DFT results

AuCu3Y2 (space group Fmmm) by r2SCAN meta-GGA → electrons per atom (filled shells, Y 4d) 2.2, band centre from the Fermi level (filled shells, Y 4d) -2.48 eV, electrons per atom (filled shells, Cu 3d) 9.7, band centre from the Fermi level (filled shells, Cu 3d) -3.08 eV, electrons per atom (filled shells, Au 5d) 9.6, band centre from the Fermi level (filled shells, Au 5d) -5.36 eV
AlPtRuMg (space group F-43m) by r2SCAN meta-GGA → electrons per atom (filled shells, Ru 4d) 7.8, band centre from the Fermi level (filled shells, Ru 4d) -1.74 eV, electrons per atom (filled shells, Pt 5d) 9.1, band centre from the Fermi level (filled shells, Pt 5d) -3.78 eV, electrons per atom (filled shells, Al 3p) 2.4, band centre from the Fermi level (filled shells, Al 3p) -3.68 eV
NbRhPdPt (space group I-4m2) by r2SCAN meta-GGA → electrons per atom (filled shells, Pt 5d) 8.8, band centre from the Fermi level (filled shells, Pt 5d) -3.80 eV
Pt3Yb5 (space group P63/mcm) by r2SCAN meta-GGA → electrons per atom (filled shells, Yb 5d) 1.7, band centre from the Fermi level (filled shells, Yb 5d) -2.72 eV, electrons per atom (filled shells, Yb 4f) 13.7, band centre from the Fermi level (filled shells, Yb 4f) -0.26 eV, electrons per atom (filled shells, Pt 5d) 9.0, band centre from the Fermi level (filled shells, Pt 5d) -3.36 eV
SnAl2Rh5Y2 (space group P4/mbm) by r2SCAN meta-GGA → electrons per atom (filled shells, Sn 5s) 1.3, band centre from the Fermi level (filled shells, Sn 5s) -8.20 eV, electrons per atom (filled shells, Sn 5p) 2.6, band centre from the Fermi level (filled shells, Sn 5p) -3.49 eV
Al2Mn2YC (space group P4/mmm) by r2SCAN meta-GGA → electrons per atom (filled shells, C 2p) 3.3, band centre from the Fermi level (filled shells, C 2p) -4.01 eV
Hf3CrSe8 (space group R-3m) by r²SCAN+rVV10 → electrons per atom (filled shells, Cr 3d) 4.8, band centre from the Fermi level (filled shells, Cr 3d) -1.84 eV, electrons per atom (filled shells, Hf 5d) 2.7, electrons per atom (filled shells, Se 4p) 4.5, band centre from the Fermi level (filled shells, Se 4p) -2.32 eV
Cu3Sc4Te8 (space group Imm2) by r²SCAN+rVV10 → electrons per atom (filled shells, Te 5p) 4.7, band centre from the Fermi level (filled shells, Te 5p) -2.49 eV
Zn3Ir2Y2 (space group C2/m) by r2SCAN meta-GGA → electrons per atom (filled shells, Y 4d) 2.3, band centre from the Fermi level (filled shells, Y 4d) -2.55 eV, electrons per atom (filled shells, Ir 5d) 8.4, band centre from the Fermi level (filled shells, Ir 5d) -2.51 eV, electrons per atom (filled shells, Zn 3d) 9.9, band centre from the Fermi level (filled shells, Zn 3d) -7.26 eV
TaLi3O4 (space group C2/m) by r2SCAN meta-GGA → electrons per atom (filled shells, Ta 5d) 2.4, band centre from the valence band top (filled shells, Ta 5d) -3.85 eV, electrons per atom (filled shells, O 2p) 5.1, band centre from the valence band top (filled shells, O 2p) -2.14 eV
Re2KRbO8 (space group C2/m) by r2SCAN meta-GGA → electrons per atom (filled shells, O 2p) 4.7, band centre from the valence band top (filled shells, O 2p) -1.61 eV
GaCuMg (space group P-62m) by r2SCAN meta-GGA → electrons per atom (filled shells, Cu 3d) 9.8, band centre from the Fermi level (filled shells, Cu 3d) -3.51 eV, electrons per atom (filled shells, Ga 4s) 1.5, band centre from the Fermi level (filled shells, Ga 4s) -6.41 eV, electrons per atom (filled shells, Ga 4p) 3.0, band centre from the Fermi level (filled shells, Ga 4p) -3.26 eV
C10H10K2O8S2 (space group P21/c) by r²SCAN+rVV10 → electrons per atom (filled shells, O 2p) 4.9, band centre from the valence band top (filled shells, O 2p) -3.54 eV, electrons per atom (filled shells, S 3p) 1.5, band centre from the valence band top (filled shells, S 3p) -7.00 eV
Fr6H5F (space group C2/m) by r²SCAN+rVV10 → electrons per atom (filled shells, H 1s) 1.6, band centre from the valence band top (filled shells, H 1s) -0.65 eV, electrons per atom (filled shells, F 2p) 5.8, band centre from the valence band top (filled shells, F 2p) -3.42 eV
Bi3Ti2Zr3 (space group P63/mcm) by r2SCAN meta-GGA → electrons per atom (filled shells, Zr 4d) 3.2, band centre from the Fermi level (filled shells, Zr 4d) -1.87 eV, electrons per atom (filled shells, Ti 3d) 3.1, band centre from the Fermi level (filled shells, Ti 3d) -1.52 eV, electrons per atom (filled shells, Bi 6s) 1.6, band centre from the Fermi level (filled shells, Bi 6s) -12.12 eV
CrAsO4 (space group Imma) by r²SCAN+U → electrons per atom (filled shells, O 2p) 5.0, band centre from the valence band top (filled shells, O 2p) -3.35 eV
UFr2Br6 (space group Fm-3m) by r²SCAN+U → electrons per atom (filled shells, U 6d) 2.3, electrons per atom (filled shells, U 5f) 2.8, band centre from the valence band top (filled shells, U 5f) -0.73 eV, electrons per atom (filled shells, Br 4p) 5.4, band centre from the valence band top (filled shells, Br 4p) -1.88 eV
Au4GeBi2 (space group P21/m) by r2SCAN meta-GGA → electrons per atom (filled shells, Bi 6s) 1.9, band centre from the Fermi level (filled shells, Bi 6s) -11.00 eV, electrons per atom (filled shells, Bi 6p) 3.1, band centre from the Fermi level (filled shells, Bi 6p) -3.22 eV
C14H14Cl2CuN2O2 (space group P-1) by r²SCAN+rVV10 → electrons per atom (filled shells, N 2p) 3.3, band centre from the valence band top (filled shells, N 2p) -5.37 eV, electrons per atom (filled shells, H 1s) 0.6, band centre from the valence band top (filled shells, H 1s) -6.01 eV, electrons per atom (filled shells, Cu 3d) 9.3, band centre from the valence band top (filled shells, Cu 3d) -2.06 eV
InYBaO4 (space group P21/c) by r2SCAN meta-GGA → electrons per atom (filled shells, Ba 5p) 5.9, band centre from the valence band top (filled shells, Ba 5p) -10.61 eV, electrons per atom (filled shells, Y 4d) 1.2, band centre from the valence band top (filled shells, Y 4d) -2.17 eV, electrons per atom (filled shells, In 5s) 0.5, band centre from the valence band top (filled shells, In 5s) -4.88 eV
SnInNi (space group F-43m) by r2SCAN meta-GGA → electrons per atom (filled shells, Ni 3d) 8.9, band centre from the Fermi level (filled shells, Ni 3d) -1.98 eV, electrons per atom (filled shells, In 5s) 1.2, band centre from the Fermi level (filled shells, In 5s) -6.02 eV, electrons per atom (filled shells, In 5p) 2.1, band centre from the Fermi level (filled shells, In 5p) -3.95 eV
Ir4YLa (space group F-43m) by r2SCAN meta-GGA → electrons per atom (filled shells, Ir 5d) 7.9, band centre from the Fermi level (filled shells, Ir 5d) -2.84 eV
Ba2Mg3In4Ga (space group P-4m2) by r2SCAN meta-GGA → electrons per atom (filled shells, Ba 5p) 6.0, band centre from the Fermi level (filled shells, Ba 5p) -13.81 eV, electrons per atom (filled shells, In 5s) 1.4, band centre from the Fermi level (filled shells, In 5s) -5.32 eV, electrons per atom (filled shells, In 5p) 2.9, band centre from the Fermi level (filled shells, In 5p) -1.82 eV
MgLiKBr4 (space group P21/m) by r²SCAN+rVV10 → electrons per atom (filled shells, K 3p) 6.0, band centre from the valence band top (filled shells, K 3p) -12.18 eV, electrons per atom (filled shells, Br 4p) 5.7, band centre from the valence band top (filled shells, Br 4p) -1.35 eV
SnZnLa2 (space group P21/m) by r2SCAN meta-GGA → electrons per atom (filled shells, Sn 5s) 1.4, band centre from the Fermi level (filled shells, Sn 5s) -7.17 eV, electrons per atom (filled shells, Sn 5p) 3.2, band centre from the Fermi level (filled shells, Sn 5p) -1.74 eV
Rh5AgSe8 (space group F-43m) by r2SCAN meta-GGA → electrons per atom (filled shells, Ag 4d) 9.7, band centre from the Fermi level (filled shells, Ag 4d) -4.53 eV, electrons per atom (filled shells, Rh 4d) 8.0, band centre from the Fermi level (filled shells, Rh 4d) -2.71 eV, electrons per atom (filled shells, Se 4p) 4.3, band centre from the Fermi level (filled shells, Se 4p) -3.92 eV
La4PNS2 (space group P2/m) by r2SCAN meta-GGA → electrons per atom (filled shells, N 2p) 4.0, band centre from the Fermi level (filled shells, N 2p) -2.56 eV, electrons per atom (filled shells, S 3p) 4.6, band centre from the Fermi level (filled shells, S 3p) -4.22 eV
Sr2BaTeO6 (space group P21/c) by r2SCAN meta-GGA → electrons per atom (filled shells, O 2p) 5.2, band centre from the valence band top (filled shells, O 2p) -1.77 eV
ThTlRbBr6 (space group P-31c) by r²SCAN+rVV10 → electrons per atom (filled shells, Rb 4p) 6.0, band centre from the valence band top (filled shells, Rb 4p) -9.36 eV, electrons per atom (filled shells, Tl 6s) 2.0, band centre from the valence band top (filled shells, Tl 6s) -3.29 eV, electrons per atom (filled shells, Tl 6p) 0.7, electrons per atom (filled shells, Th 6d) 2.1
AlRuU (space group P-62m) by r2SCAN meta-GGA → electrons per atom (filled shells, Al 3p) 1.8, band centre from the Fermi level (filled shells, Al 3p) -2.85 eV
MnNa2SiO4 (space group Pc) by r²SCAN+U → electrons per atom (filled shells, Mn 3d) 5.2, band centre from the valence band top (filled shells, Mn 3d) -1.81 eV, electrons per atom (filled shells, Si 3p) 0.9, band centre from the valence band top (filled shells, Si 3p) -4.53 eV, electrons per atom (filled shells, O 2p) 5.3, band centre from the valence band top (filled shells, O 2p) -3.05 eV
BaRu3Ge6 (space group Cmcm) by r2SCAN meta-GGA → electrons per atom (filled shells, Ba 5p) 5.9, band centre from the Fermi level (filled shells, Ba 5p) -13.56 eV, electrons per atom (filled shells, Ru 4d) 7.5, band centre from the Fermi level (filled shells, Ru 4d) -2.63 eV, electrons per atom (filled shells, Ge 4s) 1.5, band centre from the Fermi level (filled shells, Ge 4s) -8.44 eV